Calculated properties

When NbVO4 (space group #14) is calculated with r2SCAN+U shifted to the HSE06 gap, the calculated absorption onset relative to the band gap is 0.18 eV, the energy at which direct absorption first reaches 10 per micrometre is 2.65 eV, the α_dir(589 nm) is 0.00 per μm and the ideal solar cell efficiency η (thickness L = 0.5 μm, direct absorption) is 17.6 %. When SiO2 (101) (P41212)/AgAlS2 (110) is calculated with r2SCAN+rVV10, the shortest nearest-neighbour distance across the interface is 1.72 Å. When Pr2SnI2 (space group #164) is calculated with hybrid DFT (HSE06) (remark: 4f levels left out), the calculated band gap is 0.18 eV. We ran DFT (r2SCAN) on Ca2RhPt3Al4 (space group #115) and found that its D(E_F) with spin-orbit interaction is 0.35 per eV per atom and its cohesive energy per atom with spin-orbit coupling (SOC) is 4.99 eV atom⁻¹.